Ag₆Ga₂Mg₃ [C2/m, monoclinic] by r²SCAN -> nearest-neighbour Ag–Ga distance 2.62 angstrom, nearest-neighbour Mg–Ag distance 2.80 angstrom
CsBi4Te6 [C2/m], on the r2SCAN+rVV10 structure by r2SCANh -> computed smallest direct gap 0.89 eV [measured: band gap 0.08 eV (approximate)]
Cu₂HfS₅Sr₂ [C2/m, monoclinic] by r²SCAN -> ∂E_g/∂p -37.1 meV/GPa, computed bandgap volume deformation potential α_V 2.31 eV, computed a_V (lowest direct gap) 1.58 eV, bulk modulus under hydrostatic loading 62.2 GPa
La₂MgTe₅Zn [Cmc2₁, orthorhombic], v(Te), lattice site 4a (0 0.29 0.02), growth environment most favourable for its incorporation by r2SCAN+rVV10 with HSE06 band edges (remark: further charges may be stable) -> defect formation energy ΔH_D,q (q = +2, E_F = E_V) 0.13 eV, defect formation energy ΔH_D,q (q = +1, E_F = E_V) 1.16 eV, defect formation energy ΔH_D,q (q = 0, E_F = E_V) 2.48 eV
CrNaO₄Ti [P2₁/m, monoclinic] by r²SCAN -> magnetic moment 0.0 μB per atom
Rh₃Si₂Y [Imma, orthorhombic] by isotropic Eliashberg theory in r2SCAN -> superconducting T_c within the isotropic approximation to Eliashberg theory 0.0 K
AuInTm(101̄0) [P6̄2m, hexagonal], outermost layer half a layer of AuInTm, subsurface In by r²SCAN -> workfunction 4.1 eV
AgAu₂Zn₄ [R3̄m, rhombohedral] by r2SCAN+SOC -> density of states within about 0.2 eV of the Fermi energy 0.259 states/eV per atom
ZrP2Se6 [R3], at 300 K by r2SCAN+rVV10 -> upper cut-off frequency enclosing 50% of the integrated spectral thermal conductivity κ(ω) for 100 nm grains 37 cm^-1, upper cut-off frequency enclosing 90% of the integrated spectral thermal conductivity κ(ω) for 100 nm grains 109 cm^-1
CSi [Pbam, orthorhombic], v(Si)[0] by r²SCAN -> change in net magnetic moment per vacancy 0.00 μ_B
Sc2Ge2O7 [Fd-3m], (111) surface by r2SCAN+rVV10 (remark: may be polar) -> γ_surf 2.2 J/m^2
Li2CaGeO4 [I-42m] by r²SCAN -> bulk modulus 93 GPa
GeMgO₆Te [P3̄1c, trigonal], Li(Mg) by r2SCAN with HSE06 band edges (remark: further charges may be stable) -> full width at half maximum of the emission band at 300 K for electron capture at charge 0 0.72 eV
BiLu₃S₆ [P2₁/m, monoclinic] by r2SCAN+rVV10 -> bulk modulus 39 GPa
S₄TaTi [C2/m, monoclinic] by r2SCAN+rVV10 -> DOS at the Fermi level 0.37 per eV per atom
B₂La₃N₃Ni₂ [I4/mmm, tetragonal] by r²SCAN -> lanthanum phonon band centre 128 cm^-1, nickel phonon band centre 191 cm^-1, boron phonon band centre 534 cm^-1, nitrogen phonon band centre 388 cm^-1
Sr2Rh4AgSn3 [P-4m2] by r²SCAN -> worst-axis resistivity scaling figure of merit ρ_0 × λ 34.2 ×10⁻¹⁶ Ω m²
F₆SnZn [R3̄, rhombohedral], v(Zn) by r2SCAN with HSE06 band edges -> ε(−/2−) − E_v 2.97 eV, E_c − ε(−/2−) 3.38 eV
CuMgVO4 [Cmcm], F on O's site, site 8g at 0.25 0.02 0.25 by r2SCAN with HSE06 band edges (remark: further charges may be stable) -> no-phonon line energy for hole trapping by the defect in charge state 0 1.44 eV, Franck–Condon relaxation energy on hole trapping by the 0 charge state 0.49 eV, average phonon energy for hole capture in charge state 0 66 meV, Huang–Rhys factor S (lower bound, hole capture, q = 0) 7.5, classical hole capture barrier from the configuration coordinate diagram (initial charge 0) 0.46 eV, emission peak energy for radiative hole capture in charge state 0 0.95 eV
Cu₂Pt(NH₃)₂(CN)₆ [P3̄m1, trigonal] by r2SCAN+rVV10 -> EFG tensor eigenvalue V_zz for Cu -1.17 ×10²¹ V/m², quadrupole asymmetry parameter for copper 0.00, unsigned quadrupole coupling constant (QCC) of Cu 6.24 MHz, frequency of the uppermost Cu NQR line 3.12 MHz, EFG tensor eigenvalue V_zz for C -3.83 ×10²¹ V/m², quadrupole asymmetry parameter for carbon 0.02
IrLa₂ [Pnma, orthorhombic] by r²SCAN -> 400–700 nm absorption cross section per volume of a sphere in water in the small-particle limit 19 μm²/μm³, 700–1350 nm absorption cross section per volume of a sphere in water in the small-particle limit 5.9 μm²/μm³
KTP-type O₅PRbTi, at a pressure of 5 GPa by r²SCAN -> lowest zone-centre optic mode frequency (negative when imaginary) 48.11 cm^-1
AlCaGa₄ [P6/mmm, hexagonal] by r²SCAN -> average partial charge on calcium by Bader partitioning 1.34 e, average partial charge on gallium by Bader partitioning -0.48 e, average partial charge on aluminum by Bader partitioning 0.57 e
Br₆CsInNp [P312, trigonal] by r2SCAN+U -> magnitude of m_s(Np) with SOC 2.86 μ_B, total m_s (with SOC) 2.88 μB per formula unit
MgHgF6 [R-3] by r2SCAN shifted to the HSE06 gap -> zero-frequency electronic refractive index 1.95, high-frequency dielectric constant 3.81, index of refraction n for 589 nm light 2.15, long-wavelength birefringence 0.040, birefringence Δn at 589 nm 0.059, energy at which direct absorption first reaches 1 per micrometre 2.96 eV
amorphous Fe57Si17B14Ni12 by r²SCAN (remark: a learned potential made the glass) -> volumetric mass density 6.95 g/cm3
MnO₈P₂Sn [P2₁/m, monoclinic] by r2SCAN+U -> u_rms(Mn) along a at 298 K 0.090 angstrom, root-mean-square displacement of manganese atoms along b at 298 K 0.087 angstrom, square root of the c-axis mean-square displacement (MSD) of Mn at 298 K 0.091 angstrom, u_rms(Sn) along a at 298 K 0.074 angstrom, root-mean-square displacement of tin atoms along b at 298 K 0.067 angstrom, square root of the c-axis mean-square displacement (MSD) of Sn at 298 K 0.076 angstrom
IrNi₂Te₆ [P3̄1m, trigonal] by r2SCAN+rVV10 -> E_form -0.3 eV per atom
CHf₂O₆ [P321, trigonal] by HSE06 -> computed bandgap energy 6.3 eV
MgZrO3 [R3c] by r²SCAN -> shear modulus G 89 GPa, Young's modulus of elasticity 226 GPa
AlCe₃FeS₇ [P6₃, hexagonal] by r²SCAN -> average partial charge on cerium by Bader partitioning 1.92 e, average partial charge on iron by Bader partitioning 1.06 e, average partial charge on aluminum by Bader partitioning 2.35 e, average partial charge on sulfur by Bader partitioning -1.31 e
K2Cu2MnCl6 [C2/m] by HSE06 -> maximum absolute local magnetic moment on Mn (atomic-sphere integration) 4.48 μ_B